Task: estimate the r2SCAN result for YPtSn (space group I4<sub>1</sub>md, #109).
Answer: total magnetic moment 0.00 μB/formula unit

Task: estimate the r2SCAN+rVV10 result for silver metaphosphate (space group P2<sub>1</sub>/c, #14).
Answer: total magnetic moment 0.00 μB/formula unit